DFT results

Compound, Space group, Theory, Result
tetragonal HfTiAl2, #123, r²SCAN, cell volume 69.43 Å³; number of formula units Z 1
LaYPd4Ga2, P-6m2, r²SCAN, cell volume (8 atoms) 156.6 Å³
orthorhombic Ti2NF2I, #47, GGA-PBEsol, cell volume (Z = 1) 91.80 Å³
tetragonal TaNbC2, #123, r²SCAN, cell volume 44.71 Å³; number of formula units Z 1; volume per atom 11.18 Å³
half-Heusler MgAgSb, -, LDA, cell volume (Z = 4) 261.4 Å³; volume per atom 21.79 Å³
orthorhombic HfTi2N2, #71, r²SCAN, cell volume (Z = 2) 123.0 Å³
monoclinic CaEuBeO3, #12, r²SCAN, cell volume (24 atoms) 313.0 Å³
KCO2N5, P21/c, r²SCAN, cell volume (Z = 4) 505.4 Å³
NbB3, R-3m, r²SCAN, "cell volume (hexagonal axes, Z = 6) 238.1 Å³"
scheelite-type ScVO4, #88, r2SCAN+D3(BJ), cell volume (Z = 4) 247.4 Å³
triclinic ordered Al0.5Ga0.5Se2, #1, r2SCAN+D3(BJ), cell volume (6 atoms) 155.0 Å³
SnSi2CGe2, I-4m2, GGA-PBEsol, cell volume (Z = 2) 226.8 Å³
tetragonal NbAlMo6, #123, GGA-PBEsol, cell volume (Z = 1) 123.7 Å³
rhombohedral Sr2Au6Cd11, #166, r²SCAN, "cell volume (hexagonal axes, Z = 3) 1240 Å³"
tetragonal Ag3GaTe4, #121, HSE, cell volume (16 atoms) 495.6 Å³
orthorhombic Y3Sc4InN8, #47, r2SCAN+D3(BJ), cell volume 203.4 Å³; number of atoms in the cell 16